1. tetragonal SrAg2Al2 in P4/nmm: r2SCAN volume of the unit cell (10 atoms) 220.0 Å³, volume per atom 22.00 Å³